Computed values

r2SCAN+rVV10 gives Bi1 O7 Re1 Zn1 in P3̄ a B0 of 53 GPa.

EAM (force field) gives Co3 Fe2 Pt4 in C2/m a B0 of 216 GPa.

MACE-MPA-0 (machine-learned potential) predicts that Ga1 Nb4 Te8 in F4̄3m has a B0 of 55 GPa.

DFT-r2SCAN predicts that Al3 Cu2 Fe1 Sc1 Zr2 in Amm2 has a B0 of 117 GPa.

r2SCAN+U gives Cr1 F6 Ga1 In1 in C2 a B0 of 33 GPa.

DFT-r2SCAN predicts that Na4Pd2O in P4/nmm has a B0 of 57 GPa.

r2SCAN+rVV10 predicts that S1 V2 in P4/nmm has a B0 of 80 GPa.

DFT-PBEsol predicts that Co1 Mn1 Zn2 in I4/mmm (under 3 GPa) has a B0 of 161 GPa.

r2SCAN+U predicts that As1 Fe1 O5 Zn1 in P2₁2₁2₁ has a B0 of 70 GPa.

DFT-r2SCAN predicts that BaH2 in Pnma has a B0 of 31 GPa.

r2SCAN+rVV10 predicts that PaO(CO₃)(OH) in P2₁ has a B0 of 76 GPa.

DFT-r2SCAN predicts that HfTiAg in I4mm has a B0 of 122 GPa.

DFT-PBEsol gives ZrRhBi in F-43m a B0 of 137 GPa.

vdW-DF2 predicts that CdHg3Te4 in R3m has a B0 of 27 GPa.

r2SCAN+rVV10 gives As2 Ba2 Be2 Mn2 Te5 Zn2 in I4̄m2 a B0 of 51 GPa.

r2SCAN+rVV10 predicts that Cl1 Fe1 Mo1 O4 in P4/nmm has a B0 of 42 GPa.

DFT-r2SCAN predicts that O1 Ti3 Zn1 in Pm3̄m has a B0 of 151 GPa.

r2SCAN+rVV10 predicts that Al2 Mg1 Se3 Te1 in P1 has a B0 of 38 GPa.

DFT-r2SCAN gives Al1 Ge1 in Imm2 a B0 of 67 GPa.

SevenNet-l3i5+D3(BJ) (machine-learned potential) gives O5 Sc2 Sr2 in P4/mmm a B0 of 117 GPa.

DFT-r2SCAN predicts that Ag3AuIn8 in Pm-3m has a B0 of 57 GPa.

r2SCAN+rVV10 gives As6 N7 O7 Sb1 Th14 in P3 a B0 of 136 GPa.

MACE-MPA-0 (machine-learned potential) gives Ti1 Zn1 Zr4 in P4/mmm (remark: doubtful: it relaxed to a cell whose proportions differ from the given one's by over 8%) a B0 of 95 GPa.

DFT-PBEsol predicts that Cs2AgCoCl6 in P-3m1 (on the lattice of Rb2AgCoCl6) has a B0 of 14 GPa.

r2SCAN+U predicts that NiMn5(PO4)6 in R3 has a B0 of 101 GPa.

DFT-r2SCAN predicts that DyPtBi in F-43m has a B0 of 100 GPa.

DFT-r2SCAN predicts that Pt2 Y3 Zn1 in P4/mmm has a B0 of 96 GPa.

DFT-r2SCAN gives In1 Ir1 Ni1 Sc1 in F4̄3m a B0 of 160 GPa.

DFT-r2SCAN gives Ir1 La2 Zn1 in Amm2 a B0 of 53 GPa.

DFT-PBEsol gives Co1 Zn4 Zr1 in Pmma a B0 of 125 GPa.

DFT-r2SCAN gives Ge2 N1 Ti2 Y2 in I4/mmm a B0 of 106 GPa.

r2SCAN+U predicts that CaY2VO6 in P1 has a B0 of 135 GPa.